First-principles data

compound	space group	theory	Sommerfeld constant [mJ/(mol K²)]
Pd₂InHf	P4/mmm, no. 123	PBEsol+DMFT	5.032